First-principles data

At the PBEsol+DMFT level, Sc5Co4Ni [No. 123] (+0.8% uniaxial strain along [100]) shows a Sommerfeld coefficient γ of 28.17 mJ/(mol K²).

According to PBEsol, PbSi5 [Imm2] has a lowest q = 0 optical phonon frequency ν_opt (minus sign if imaginary) of 60.19 1/cm, a coefficient of linear expansion at 300 K averaged over the three principal axes of 2.427 ppm/°C, a mode-averaged Grüneisen parameter at T = 300 K of 0.356, a constant-pressure heat capacity at 300 K of 126.96 J/(mol K) and an entropy (298.15 K) of 157.26 J/(mol K).